Compound, Space group, Case, Theory, Computed band gap [eV]
ordered GeTe0.75Se0.25, "R3m, no. 160", -, r2SCAN+rVV10, 0.3
Ca3CuAl3Ge2, P-62m, -, r2SCAN, 0.0
C13H13N3OS, "P2_1, no. 4", -, r2SCAN+rVV10, 2.3
zinc cadmium gallium oxide (ZnCdGa4O8), "C2/m, no. 12", +2.4% shear deformation between [001] and [010], BEEF-vdW, 1.1
potassium thallium indium antimonide (K2TlInSb2), "Cm, no. 8", -, PBEsol, 0.0
rubidium potassium gold phosphide (RbK2Au3P2), "R-3m, no. 166", -, HSE06, 1.7
strontium tellurite (SrTeO3), "P2_1/c, no. 14", -, HSE06, 4.8
yellow-phase cesium lead iodide, -, structure relaxed with r2SCAN+rVV10, "G0W0 from r2SCAN, plus r2SCAN's shift by spin-orbit coupling", 3.3